DFT results

Compound	Space group	System	experiment	Theory	Remark	Result
MnWF6	R-3	(01-12) surface, ending in F over 2 F, from the bulk band edges	-	HSE06	-	E_vac − E_CBM 4.65 eV
tetragonal K₂TeO₄ (potassium tellurate(VI))	I4/mmm	-	-	HSE06	-	K0 72 GPa
hexagonal AsN₃Ti₄	P6₃/mmc	-	-	r2SCAN	-	calculated band gap 0.00 eV
cubic Co₇Si₆Y₄	Im3̄m	-	-	r2SCAN	-	volume scaling exponent of the magnetic moment 3.78; bulk modulus of elasticity 121 GPa
cubic Cd₄Pt	Im3̄m	-	-	r2SCAN	-	unscreened intraband plasma energy 2.57 eV; lowest bulk plasmon energy 8.44 eV; plasmonic quality factor −ε1/ε2 at 633 nm 0.62; solar absorptance at zero transmittance 37 %; T_lum (film thickness 10 nm) 21 %; average imaginary part of the interband relative permittivity (800–2500 nm) 23
tetragonal AgNb₃Ru₄	I4/mmm	-	-	SevenNet-0 (machine-learned potential)	-	wavenumber of the lowest-lying optical phonon at the Brillouin zone centre (negative if imaginary) 32.89 cm⁻¹
Sr2Pd4CuAs3	P-4m2	-	-	r2SCAN	-	Bader partial charge averaged over Sr sites 1.43 e; Bader partial charge averaged over Pd sites -0.43 e; Bader partial charge averaged over Cu sites 0.05 e; Bader partial charge averaged over As sites -0.40 e
CaCoPdSi2	I-4m2	-	-	r2SCAN	-	formation energy -0.65 eV atom⁻¹
tetragonal BaCa₂PtSr	P4/mmm	-	-	r2SCAN	-	average Bader volume of Ba 48.4 Å^3; average Bader volume of Sr 28.8 Å^3; average Bader volume of Ca 25.4 Å^3; average Bader volume of Pt 69.6 Å^3
Y11Nb3O24	P1	-	-	r2SCAN	-	B/G ratio 2.08; vl 6.90 km/s; transverse acoustic velocity 3.73 km/s; mean sound speed 4.17 km/s; ΘD 522 K; κL,min 1.4 W m-1 K-1
tetragonal CoPt	P4/nmm	-	CoPt (CuAuI type, P4/mmm): ordered moment 1.6 μB (for Co, ordered)	HSE06	-	electronic DOS in a window of about ±0.2 eV centered on the Fermi energy 0.463 states/eV per atom; spin polarisation near the Fermi level -51.40 %; largest atomic spin magnetic moment 2.263 μ_B
tetragonal AlAuCu₂Se₄	I4̄2m	-	-	r2SCAN	-	DOS at the Fermi level (SOC included) 0.75 per eV per atom
ScFeSb	P63mc	spins alternating (11-20) planes	-	r2SCAN	doubtful: it includes the strain energy of another functional's geometry	energy relative to the ferromagnetically initialized state -38.45 meV per Fe atom
orthorhombic AgAsCa₂O₆	Cmc2₁	-	-	r²SCAN + spin-orbit coupling	-	valence-band spin splitting 0.00 meV; conduction-electron spin splitting 0.00 meV
monoclinic HfO₆Pb₂	P2₁/c	-	-	DD-r²SCANH with spin-orbit coupling	-	smallest vertical gap relative to the band gap Eg, both from DD-r2SCANH 0.03 eV
orthorhombic CuNi₂Ti₃	Cmmm	-	-	r2SCAN	-	net spin moment 0.00 μB per atom
tetragonal CaCeNb₂O₈	I4̄	-	-	r2SCAN	-	energy separation between the two lowest conduction bands 0.00 eV; hole mass 2.4 m0; hole DOS effective mass 5.6 m0; effective density of states in the valence band at room temperature 3.3e+20 cm⁻³; ΔE(VB1–VB2) 0.00 eV
monoclinic Ba₂O₁₀Ru₃	C2/m	at a temperature of 300 K	-	r2SCAN	-	third-order anharmonic force in classically sampled thermal configurations as a percent of the harmonic force 17; percent of heat-carrying phonon scattering due to four-phonon processes 13; coherences' conductivity κC as a percentage of total lattice thermal conductivity 25
monoclinic Br₂Ga₂I₂Pb	C2/m	-	-	r²SCAN+rVV10	-	electric field gradient Vzz at I -18.1 ×10²¹ V/m²; quadrupole asymmetry parameter for iodine 0.16; absolute value of the nuclear quadrupole coupling constant of iodine 301 MHz; highest NQR transition frequency for I 89.8 MHz; electric field gradient Vzz at Br 9.04 ×10²¹ V/m²; quadrupole asymmetry parameter for bromine 0.06
orthorhombic CaGa₆Mg₂	Immm	-	-	r2SCAN	-	unscreened plasma frequency 4.50 eV; √⟨v_F²⟩ 7.91 ×10⁵ m/s; ρ·λ 19.9 ×10⁻¹⁶ Ω m²; smallest principal plasma frequency 3.10 eV; max. plasma freq. 5.75 eV; best-axis ρλ 12.5 ×10⁻¹⁶ Ω m²
orthorhombic Au₄Ca₃Zn₄	Immm	-	-	r2SCAN	-	real relative permittivity (n² − k²) at 633 nm -14; absorptive part ε2 of the complex permittivity for 633 nm light 10
triclinic HgO₅Ti₂	P1̄	-	-	r²SCANh	-	calculated lowest direct bandgap 4.12 eV; volumetric mass density 6.06 g/cm³
tetragonal Cu₃Pd₁₂Ti	P4/mmm	-	-	r2SCAN	-	interband ε2 at 0.5 eV 101; interband ε2 at 0.75 eV 102; interband ε2 at 1 eV 54; interband ε2 at 1.25 eV 38; interband ε2 at 1.5 eV 31; interband ε2 at 2 eV 21
Ga4NPAs2	P-42m	-	-	HSE12s	-	wavenumber of the lowest-lying optical phonon at the Brillouin zone centre (negative if imaginary) 99.50 cm⁻¹